Simulation summary

HSE06 run on AsMg2P3Si2 [C2] (remark: doubtful: it includes the strain energy of another functional's geometry) finished: energy of mixing ΔE_mix (reference states: MgSiP2 and MgSiAs2, both in space group I-42d) = 2.771 meV per atom